Simulation summary

[r²SCAN] nickel gallium silicide (Ni4GaSi7) (space group I41/a, #88): formation energy = -0.4 eV/atom
[GGA-PBEsol] SrCu2Sn intermetallic (space group R-3m, #166): elastic constant C13 = 18.82 GPa, elastic constant C33 = 70.74 GPa, elastic constant C44 = 17.24 GPa, Drude plasma energy (mean over directions) = 4.777 eV, Drude plasma energy (in the basal plane) = 5.399 eV, Drude plasma energy (along c) = 3.187 eV
[r²SCAN] Zr5Ir2Bi2 intermetallic (space group Cmce, #64): wavelength (dip in reflectance) = 540 nm, reflectance (dip in reflectance) = 45 %
[r²SCAN] TaMnRuSn intermetallic (space group F-43m, #216), at 300 K: median free path (heat carriers) = 42 nm, median speed (heat carriers) = 2.6 km/s, median lifetime (heat carriers) = 14 ps
[r2SCAN+U] CaCr(PO4)2 (space group P-3): quadrupole coupling size (Cr) = 28.7 MHz, highest NQR line (Cr) = 14.3 MHz, field gradient Vzz (P) = -2.91 ×10²¹ V/m², field gradient's asymmetry (P) = 0.00
[PBEsol+DMFT] MnCoAl2 intermetallic (space group P4/mmm, #123), on the lattice of MnCoZn2: largest lasting moment of a d shell in the paramagnet = 2.558 μB, largest instantaneous moment of a d shell = 2.928 μB
[HSE] iron titanium oxide (Fe13Ti7O30) (space group P1, #1): calculated least direct gap = 1.08 eV
[HSE] 2H-InAs, selenium-for-arsenic substitution (Se_As): transition level above valence band (+1/0) = 0.47 eV, transition level below conduction band (+1/0) = 0.00 eV